Calculated properties

| Crystal | Space group | Method | Electrical resistivity at 300 K [μΩ cm] |
|---|---|---|---|
| ZrNbWN3 | P-3m1 | r²SCAN | 75 |
| ZrV₃B₈ | P6/mmm | r²SCAN | 11 |